RuY (space group #221) by DFT (PBEsol) => conventional cell volume 37.79 Å³, number of formula units Z 1
SrZrO2S (space group P4mm) by r2SCAN meta-GGA => conventional cell volume 92.70 Å³, number of atoms in the cell 5, volume per atom 18.54 Å³
Ga3RhY3 (space group #63) by r2SCAN meta-GGA => conventional cell volume 602.6 Å³, number of atoms in the cell 28
Ga2NP (space group #156) by r²SCAN+D3(BJ)-ATM => conventional cell volume 117.5 Å³, number of atoms in the cell 8
NiLi2O2 (space group #71) by r²SCAN+U => conventional cell volume 92.30 Å³, number of formula units Z 2
LaRbI4 (space group #15) by r²SCAN+rVV10 => conventional cell volume (Z = 4) 1412 Å³
BiKGe2O6 (space group #121) by r²SCAN+rVV10 => conventional cell volume 216.2 Å³, number of formula units Z 2
Ba2ZrTiSe6 (space group P-3m1) by DFT (PBEsol) => conventional cell volume 260.9 Å³, number of atoms in the cell 10
V3Se4 (space group P63/m) by r2SCAN meta-GGA => conventional cell volume (14 atoms) 300.0 Å³
VTaS5 (space group #25) by DFT (PBE) (remark: doubtful) => conventional cell volume 300.0 Å³, number of formula units Z 2
ZnCu2I4 (space group #121) by r²SCAN+D3(BJ)-ATM => conventional cell volume (Z = 2) 427.9 Å³
Ga2V5ZrN2 (space group #38) by r2SCAN meta-GGA => conventional cell volume 251.6 Å³, number of formula units Z 2, volume per atom 12.58 Å³